DFT results

## AlSnS₂ (C2/c)
r2SCAN+rVV10 results
computed smallest same-k valence-to-conduction gap with SOC: 0.26 eV

## KHfF5 (Immm)
r²SCAN results
computed smallest same-k valence-to-conduction gap with SOC: 7.45 eV